DFT results

rubidium disilicate (space group No. 15) by DFT-r2SCAN -> B 34 GPa
SrPd2Bi2 (space group No. 129) by r2SCAN+rVV10 -> B 75 GPa